Computed values

Task: estimate the HSE06 result for N on O's site in Mg6SnO8 [Fm-3m] (site 24e at 0.24 0 0) (remark: The perfect crystal gains by a distortion that a defect or a carrier set off in another calculation, so it is probably unstable at 0 K, and these numbers are for the undistorted form).
Answer: donor level (0/+) above Ev 1.11 eV, donor level (0/+) below Ec 4.46 eV, acceptor level (-/0) above Ev 2.33 eV and acceptor level (-/0) below Ec 3.24 eV

Q: What does r2SCAN with HSE06 band edges give for Sn on In's site in MgZrIrIn [F-43m]?
A: The donor level (0/+) above Ev is 1.09 eV and the donor level (0/+) below Ec is 0.01 eV.

Q: What does HSE06 give for a native Sc interstitial (Sc_{i}) in Ba3Sc4O9 [R-3m, No. 166]?
A: The triple donor level (2+/3+) above Ev is 4.01 eV, the triple donor level (2+/3+) below Ec is 0.94 eV, the acceptor level (-/0) above Ev is 4.62 eV and the acceptor level (-/0) below Ec is 0.34 eV.

Q: What does r2SCAN+rVV10 with HSE06 band edges give for H at an interstitial site (H_{i}) in SrThBr6 [Pmma, No. 51]?
A: The transition level (-/+) above Ev is 2.23 eV and the transition level (-/+) below Ec is 1.58 eV.

Task: estimate the DD-RSH-CAM result for F vacancy in CsSbF6 [R-3].
Answer: donor level (0/+) above Ev 7.97 eV, donor level (0/+) below Ec 4.45 eV, acceptor level (-/0) above Ev 9.34 eV and acceptor level (-/0) below Ec 3.08 eV

Q: What does r2SCAN+rVV10 with HSE06 band edges give for a Te-on-Hg antisite defect (Te_{Hg}) in ordered Hg0.5Zn0.5Te [P-4m2, No. 115]?
A: The double donor level (+/2+) above Ev is 0.05 eV, the double donor level (+/2+) below Ec is 0.92 eV, the donor level (0/+) above Ev is 0.26 eV and the donor level (0/+) below Ec is 0.71 eV.

Task: estimate the DD-RSH-CAM result for Al replacing Zn (Al_{Zn}) in Zn3BeSe4 [I-42m, No. 121] (site 4d at 0 0.5 0.25) (remark: further charges may be stable).
Answer: transition level (-/+) above Ev 3.49 eV and transition level (-/+) below Ec 0.10 eV

Task: estimate the DD-RSH-CAM result for H vacancy in KGaH4 [Pnma] (site 8d at 0.08 0.02 0.82) (remark: further charges may be stable).
Answer: donor level (0/+) above Ev 5.27 eV, donor level (0/+) below Ec 2.97 eV, acceptor level (-/0) above Ev 5.65 eV and acceptor level (-/0) below Ec 2.58 eV

Task: estimate the HSE06 result for a native O interstitial (O_{i}) in K2Cd(SeO3)2 [R-3m, No. 166].
Answer: acceptor level (-/0) above Ev 2.31 eV, acceptor level (-/0) below Ec 3.16 eV, double acceptor level (2-/-) above Ev 3.63 eV and double acceptor level (2-/-) below Ec 1.84 eV

Task: estimate the DD-RSH-CAM result for La on Ca's site in SrCaTeSe [R3m].
Answer: donor level (0/+) above Ev 2.66 eV and donor level (0/+) below Ec 0.25 eV

Q: What does HSE06 give for a complex of C replacing O and F at an interstitial site (C_{O}–F_{i}) in quartz (SiO2) [P3_221, No. 154] (remark: C_O–F_i(-3) can rearrange into a lower defect; C_O–F_i(-3) may not be converged; C_O–F_i can rearrange into a lower defect)?
A: The transition level (3-/-) above Ev is 6.27 eV and the transition level (3-/-) below Ec is 1.52 eV.

Task: estimate the r2SCAN+rVV10 with HSE06 band edges result for a S-on-P antisite defect (S_{P}) in HgIn4P4S [R3m, No. 160] (site 3a at 0 0 0.05).
Answer: donor level (0/+) above Ev 1.16 eV and donor level (0/+) below Ec 0.01 eV